Computed values

Calculations on PdMg2O4 (Cmmm) with r²SCAN yield a maximum phonon wavenumber of 681 cm⁻¹, a maximum ω_LO(Γ) of 681 cm⁻¹, a mean phonon frequency of 399 cm⁻¹, a Debye temperature Θ_D based on the mean phonon frequency ⟨ω⟩ of 766 K, a max. phononic bandgap width of 0 cm⁻¹ and a zero-point vibrational energy (ZPVE) of 74.3 meV/atom. With r2SCAN+U, we obtain for Ce2SiO4Te (Pbcm) a maximum phonon wavenumber of 954 cm⁻¹, a maximum ω_LO(Γ) of 944 cm⁻¹, a mean phonon frequency of 340 cm⁻¹, a Debye temperature Θ_D based on the mean phonon frequency ⟨ω⟩ of 652 K, a max. phononic bandgap width of 243 cm⁻¹ and a zero-point vibrational energy (ZPVE) of 63.2 meV/atom. With r2SCAN+U, we obtain for LaTiP2O8 (C2) a maximum phonon wavenumber of 1191 cm⁻¹, a maximum ω_LO(Γ) of 1185 cm⁻¹, a mean phonon frequency of 478 cm⁻¹, a Debye temperature Θ_D based on the mean phonon frequency ⟨ω⟩ of 918 K, a max. phononic bandgap width of 277 cm⁻¹ and a zero-point vibrational energy (ZPVE) of 89.0 meV/atom. Calculations on Zr4N3 (C2/m) with r²SCAN yield a maximum phonon wavenumber of 565 cm⁻¹, a mean phonon frequency of 316 cm⁻¹, a Debye temperature Θ_D based on the mean phonon frequency ⟨ω⟩ of 607 K, a max. phononic bandgap width of 153 cm⁻¹, a zero-point vibrational energy (ZPVE) of 58.8 meV/atom and a c_v at 298 K of 0.346 J/(g K). Calculations on Mg2Ba2As2O (C2/m) with r²SCAN yield a maximum phonon wavenumber of 602 cm⁻¹, a maximum ω_LO(Γ) of 602 cm⁻¹, a mean phonon frequency of 185 cm⁻¹, a Debye temperature Θ_D based on the mean phonon frequency ⟨ω⟩ of 355 K, a max. phononic bandgap width of 201 cm⁻¹ and a zero-point vibrational energy (ZPVE) of 34.4 meV/atom. Calculations on Zr5Sb3As (P63/mcm) with r²SCAN yield a maximum phonon wavenumber of 266 cm⁻¹, a mean phonon frequency of 148 cm⁻¹, a Debye temperature Θ_D based on the mean phonon frequency ⟨ω⟩ of 285 K, a max. phononic bandgap width of 0 cm⁻¹, a zero-point vibrational energy (ZPVE) of 27.6 meV/atom and a c_v at 298 K of 0.239 J/(g K). With r²SCAN, we obtain for Cs2LiNdB2O6 (Pbcm) a maximum phonon wavenumber of 1358 cm⁻¹, a maximum ω_LO(Γ) of 1358 cm⁻¹, a mean phonon frequency of 431 cm⁻¹, a Debye temperature Θ_D based on the mean phonon frequency ⟨ω⟩ of 826 K, a max. phononic bandgap width of 275 cm⁻¹ and a zero-point vibrational energy (ZPVE) of 80.1 meV/atom. With r2SCAN+U, we obtain for Fe2V2O7 (C2/m) a maximum phonon wavenumber of 974 cm⁻¹, a maximum ω_LO(Γ) of 974 cm⁻¹, a mean phonon frequency of 366 cm⁻¹, a Debye temperature Θ_D based on the mean phonon frequency ⟨ω⟩ of 702 K, a max. phononic bandgap width of 127 cm⁻¹ and a zero-point vibrational energy (ZPVE) of 68.1 meV/atom.